We ran HSE06 hybrid DFT on the monoclinic KNaZnSe$_2$(001) surface (space group #15) (8.1 Å thick film) and found that its CBM depth below vacuum is 2.38 eV.
When the (10$\bar{1}$0) surface plane of trigonal BaGe$_4$O$_9$ (barium tetragermanate) (space group #150) (O termination above O and BaGe$_2$O, from the bulk band edges) is calculated with r2SCAN meta-GGA, the CBM depth below vacuum is 4.29 eV.
We ran r2SCAN+U on the (010) surface of NiMnO2F2 (space group P2/c) (ending in 2 F over Ni, from the bulk band edges) and found that its CBM depth below vacuum is 4.57 eV.
When the orthorhombic NaBeB$_3$O$_6$(010) surface (space group #33) (O termination above Be, from the bulk band edges) is calculated with HSE06 hybrid DFT, the CBM depth below vacuum is 1.31 eV.
We ran HSE06 hybrid DFT on the (010) surface of CuGaTeS (space group Cc) (ending in Cu over TeS, from the bulk band edges) and found that its CBM depth below vacuum is 3.93 eV.
When the (103) surface plane of Hg-1212 (Hg1212) (a half layer of CaHg termination above CuO, from the bulk band edges) is calculated with r2SCAN meta-GGA, the CBM depth below vacuum is 3.00 eV.
When the (001) surface of Cr2P5O16 (space group P2/c) (ending in O over O and P, from the bulk band edges) is calculated with HSE06 hybrid DFT, the CBM depth below vacuum is 8.44 eV.
We ran DFT (PBEsol) on the (110) surface plane of tetragonal ZnGeN$_2$ (zinc germanium dinitride) (space group #122) (6.4 Å thick film) and found that its CBM depth below vacuum is 4.46 eV.
When the (013) surface of Cu2ZrF8 (space group I222) (ending in F over F and F, from the bulk band edges) is calculated with r2SCAN meta-GGA, the CBM depth below vacuum is 6.65 eV.
When the monoclinic KBiO$_2$(001) surface (space group #15) (O termination above KBi, from the bulk band edges) is calculated with r2SCAN meta-GGA, the CBM depth below vacuum is 2.30 eV.
When the orthorhombic Cs$_2$Te$_3$(100) surface (space group #71) (8.8 Å thick film) is calculated with DFT-LDA, the CBM depth below vacuum is 3.09 eV.
When the (100) surface of Mg3HgS4 (space group Pmn21) (ending in MgHgS2 over Mg2S2, from the bulk band edges) is calculated with HSE06 hybrid DFT, the CBM depth below vacuum is 3.84 eV.
We ran HSE06 hybrid DFT on the trigonal AlGeTe$_3$(0001) surface (space group #162) (3 Te termination above Ge, from the bulk band edges) and found that its CBM depth below vacuum is 4.04 eV.
We ran HSE06 hybrid DFT on the monoclinic BiRuO$_4$(110) surface (space group #15) (O termination above Bi, from the bulk band edges) and found that its CBM depth below vacuum is 5.15 eV.
We ran HSE06 hybrid DFT on the monoclinic RbVF$_4$·2H$_2$O(11$\bar{1}$) surface (space group #15) (Rb termination above H, from the bulk band edges) and found that its CBM depth below vacuum is 1.76 eV.
We ran r2SCAN+rVV10 on the (10-1) surface of C5H10CuO6 (space group P21) (ending in H (out of H3O4) over H2O4 (out of H3O4) and H, from the bulk band edges) and found that its CBM depth below vacuum is 4.06 eV.
We ran r2SCAN+rVV10 on the orthorhombic BaLaNO(100) surface (space group #29) (11.1 Å thick film) and found that its CBM depth below vacuum is 1.15 eV.
We ran HSE06 hybrid DFT on the (101) surface of K6Pb2O5 (space group P-1) (ending in KPbO over O, from the bulk band edges) and found that its CBM depth below vacuum is 0.96 eV.
We ran r2SCAN+rVV10 on the triclinic Te$_3$SeO$_8$(100) surface (space group #2) (O termination above O and Te, from the bulk band edges) and found that its CBM depth below vacuum is 3.36 eV.
We ran r2SCAN meta-GGA on the monoclinic K$_2$Zn$_3$(SeO$_3$)$_4$(100) surface (space group #15) (K termination above Se, from the bulk band edges) and found that its CBM depth below vacuum is 0.84 eV.
We ran HSE06 hybrid DFT on the (11-1) surface of Ag2Ga2Te3Se (space group C2) (ending in Te over AgGa, from the bulk band edges) and found that its CBM depth below vacuum is 4.28 eV.
We ran HSE06 hybrid DFT on the orthorhombic CdZn$_3$O$_4$(100) surface (space group #31) (O termination above 2 Zn, from the bulk band edges) and found that its CBM depth below vacuum is 5.23 eV.
When the orthorhombic Cs$_2$TlBr$_5$(001) surface (space group #62) (CsBr$_3$ termination above Tl, from the bulk band edges) is calculated with r2SCAN+rVV10, the CBM depth below vacuum is 4.86 eV.
We ran HSE06 hybrid DFT on the (110) surface of Ca2SbF (space group Cmce) (ending in F over Ca, from the bulk band edges) and found that its CBM depth below vacuum is 1.66 eV.